Simulation summary

formula	symmetry	case	functional	result	experiment
Cu3V4O12	Im-3	-	r²SCAN+U	distance to the convex hull 67 meV per atom; D(EF) 0.21 per eV per atom; bare Sommerfeld coefficient 9.3 mJ/(mol K²); ρ 5.24 g/cm3	-
intermetallic TiTa₂W	P4/mmm, no. 123	-	r2SCAN meta-GGA	distance to the convex hull 51 meV per atom; cohesive energy of the solid 7.15 eV/atom; D(EF) 0.97 per eV per atom; bare Sommerfeld coefficient 9.20 mJ/(mol K²); ρ 14.39 g/cm3; formation energy with SOC -0.010 eV/atom	-
wolframite-type scandium niobate (ScNbO4)	P2/c, no. 13	-	r²SCAN, quasi-harmonic to first order, at constant pressure, with the electrons' part, if any	heat capacity at constant pressure at 300 K (r2SCAN) 112.8 J/(mol K)	-
MgAu₅Ge (magnesium gold germanide)	P4/mmm, no. 123	-	r2SCAN meta-GGA	distance to the convex hull 101 meV per atom; cohesive energy of the solid 3.38 eV/atom; D(EF) 0.34 per eV per atom; bare Sommerfeld coefficient 5.53 mJ/(mol K²); ρ 14.03 g/cm3; formation energy with SOC -0.141 eV/atom	-
RhCuSe4	P2/m	(100) surface, 4.8 Å film	PBEsol+DMFT	electronic specific heat coefficient 8.496 mJ/(mol K²)	-
Li3Cu4F12	Im-3	-	r2SCAN meta-GGA	distance to the convex hull 37 meV per atom; cohesive energy of the solid 3.83 eV/atom; D(EF) 0.26 per eV per atom; bare Sommerfeld coefficient 11.4 mJ/(mol K²); ρ 4.10 g/cm3	-
solid Ni₂In	-	-	r2SCAN meta-GGA	volume change relative to the constituent elements -13.8 %; formation energy -2.994 kJ/mol; ΔE vs. competing phases 39 kJ/mol	-
intermetallic VRh	Pm-3m, no. 221	in the VCo lattice	PBEsol+DMFT	electronic specific heat coefficient 18.866 mJ/(mol K²)	-
intermetallic Na₂AuBi	Cmcm, no. 63	-	r²SCAN+rVV10	Cv(50 K) 54.8 J/(mol K); Cv(100 K) 82.0 J/(mol K); Cv(200 K) 94.4 J/(mol K); Cv(298 K) 97.2 J/(mol K); Cv(600 K) 99.2 J/(mol K); Cv(1000 K) 99.6 J/(mol K)	-
Na6MnS4	P63mc	-	r2SCAN meta-GGA	phonon entropy at 50 K 33 J/(mol K); phonon entropy at 100 K 117 J/(mol K); phonon entropy at 200 K 261 J/(mol K); phonon entropy at 298 K 360 J/(mol K); phonon entropy at 600 K 546 J/(mol K); phonon entropy at 1000 K 684 J/(mol K)	-
lithium orthotantalate (Li₃TaO₄)	P2/c, no. 13	-	r2SCAN meta-GGA	Cv(50 K) 13.6 J/(mol K); Cv(100 K) 49.6 J/(mol K); Cv(200 K) 115.2 J/(mol K); Cv(298 K) 149.6 J/(mol K); Cv(600 K) 184.0 J/(mol K); Cv(1000 K) 193.6 J/(mol K)	-
Na₂PaTiS₄ (sodium protactinium titanium sulfide)	P2/m, no. 10	-	r2SCAN meta-GGA	distance to the convex hull 46 meV per atom; cohesive energy of the solid 4.81 eV/atom; D(EF) 0.04 per eV per atom; bare Sommerfeld coefficient 0.80 mJ/(mol K²); ρ 4.49 g/cm3; formation energy with SOC -1.687 eV/atom	-
intermetallic Y₆Pd₂Al	Immm, no. 71	-	r2SCAN meta-GGA	distance to the convex hull 4 meV per atom; cohesive energy of the solid 4.59 eV/atom; D(EF) 0.72 per eV per atom; bare Sommerfeld coefficient 15.30 mJ/(mol K²); ρ 5.39 g/cm3	-
Ta₂BeP (tantalum beryllium phosphide)	P2₁/m, no. 11	-	r2SCAN meta-GGA	distance to the convex hull 0.0 meV per atom; cohesive energy of the solid 6.48 eV/atom; D(EF) 0.42 per eV per atom; bare Sommerfeld coefficient 3.96 mJ/(mol K²); ρ 12.48 g/cm3; formation energy with SOC -0.708 eV/atom	-
Ba₂FeInO₅ (barium iron indium oxide)	Cmc2₁, no. 36	-	r²SCAN+U	phonon entropy at 50 K 24.3 J/(mol K); phonon entropy at 100 K 73.8 J/(mol K); phonon entropy at 200 K 164.7 J/(mol K); phonon entropy at 298 K 234.9 J/(mol K); phonon entropy at 600 K 378.0 J/(mol K); phonon entropy at 1000 K 489.6 J/(mol K)	-
intermetallic Co₂NiCuAl₄	P4mm, no. 99	-	PBEsol+DMFT	electronic specific heat coefficient 9.952 mJ/(mol K²)	-
intermetallic MgAg₂	Cmcm, no. 63	-	r2SCAN meta-GGA	distance to the convex hull 20 meV per atom; cohesive energy of the solid 2.62 eV/atom; D(EF) 0.29 per eV per atom; bare Sommerfeld coefficient 2.07 mJ/(mol K²); ρ 7.50 g/cm3	-
Pd5Cu2Sb	I4/mmm	-	PBEsol+DMFT	electronic specific heat coefficient 8.568 mJ/(mol K²)	-
magnesium telluride (MgTe)	Pmmn, no. 59	-	r²SCAN+rVV10	phonon entropy at 50 K 16.2 J/(mol K); phonon entropy at 100 K 34.0 J/(mol K); phonon entropy at 200 K 60.8 J/(mol K); phonon entropy at 298 K 79.0 J/(mol K); phonon entropy at 600 K 112.8 J/(mol K); phonon entropy at 1000 K 138.0 J/(mol K)	MgTe (phase not stated): standard entropy 74.48 J/(mol K) (298.15 K)
BaPd2Sb2	I4/mmm	+3.6% uniaxial strain along [100], other dimensions held	PBEsol+DMFT	electronic specific heat coefficient 4.970 mJ/(mol K²)	-
Sc₃Fe₄Si₄ (scandium iron silicide)	Immm, no. 71	-	r2SCAN meta-GGA	distance to the convex hull 21 meV per atom; cohesive energy of the solid 5.06 eV/atom; D(EF) 0.62 per eV per atom; bare Sommerfeld coefficient 16.1 mJ/(mol K²); ρ 4.77 g/cm3	-
HfTaNbC3	P3m1	+1.2% biaxial strain in the (11-20) plane	PBEsol+DMFT	electronic specific heat coefficient 4.242 mJ/(mol K²)	-
intermetallic Sc₂Ga	P6₃/mmc, no. 194	-	r2SCAN meta-GGA	distance to the convex hull 0.0 meV per atom; cohesive energy of the solid 4.17 eV/atom; D(EF) 0.80 per eV per atom; bare Sommerfeld coefficient 5.70 mJ/(mol K²); ρ 4.34 g/cm3	-
ordered Mg₀.₅Cd₀.₅Se	R3m, no. 160	-	r²SCAN+rVV10	Cv(50 K) 18.0 J/(mol K); Cv(100 K) 32.6 J/(mol K); Cv(200 K) 43.8 J/(mol K); Cv(298 K) 47.0 J/(mol K); Cv(600 K) 49.2 J/(mol K); Cv(1000 K) 49.6 J/(mol K)	-
intermetallic Co₂Ni	P-3m1, no. 164	-	r2SCAN meta-GGA	distance to the convex hull 39 meV per atom; cohesive energy of the solid 4.69 eV/atom; D(EF) 0.82 per eV per atom; bare Sommerfeld coefficient 5.79 mJ/(mol K²); ρ 9.20 g/cm3	-
TiRh2Sn2	Pmmn	-	r2SCAN meta-GGA	distance to the convex hull 21 meV per atom; cohesive energy of the solid 5.05 eV/atom; D(EF) 0.39 per eV per atom; bare Sommerfeld coefficient 4.60 mJ/(mol K²); ρ 8.87 g/cm3; formation energy with SOC -0.625 eV/atom	-
V₂AlB₆ (vanadium aluminum boride)	P6/mmm, no. 191	-	r²SCAN, harmonic	r2SCAN zero-point vibrational energy 99.4 meV per atom; S_vib(298 K, r2SCAN) 97.2 J/(mol K)	-
intermetallic YMgTl	P-62m, no. 189	-	r2SCAN meta-GGA	distance to the convex hull 0.0 meV per atom; cohesive energy of the solid 3.09 eV/atom; D(EF) 0.10 per eV per atom; bare Sommerfeld coefficient 0.72 mJ/(mol K²); ρ 6.94 g/cm3; formation energy with SOC -0.500 eV/atom	-
Ba4MgAg3	Pmm2	-	r2SCAN meta-GGA	distance to the convex hull 28 meV per atom; cohesive energy of the solid 2.50 eV/atom; D(EF) 0.75 per eV per atom; bare Sommerfeld coefficient 14.16 mJ/(mol K²); ρ 4.84 g/cm3	-
intermetallic Rh₂AgZn₃	Cmmm, no. 65	-	r2SCAN meta-GGA	distance to the convex hull 0.0 meV per atom; cohesive energy of the solid 3.40 eV/atom; D(EF) 0.14 per eV per atom; bare Sommerfeld coefficient 1.98 mJ/(mol K²); ρ 10.16 g/cm3	-
Ca2PtZn2	C2/m	-	r2SCAN meta-GGA	distance to the convex hull 25 meV per atom; cohesive energy of the solid 3.17 eV/atom; D(EF) 0.54 per eV per atom; bare Sommerfeld coefficient 6.40 mJ/(mol K²); ρ 5.99 g/cm3; formation energy with SOC -0.600 eV/atom	-
intermetallic TaNbNi	Fddd, no. 70	-	r2SCAN meta-GGA	distance to the convex hull 18 meV per atom; cohesive energy of the solid 6.54 eV/atom; D(EF) 1.15 per eV per atom; bare Sommerfeld coefficient 8.10 mJ/(mol K²); ρ 11.86 g/cm3; formation energy with SOC -0.198 eV/atom	-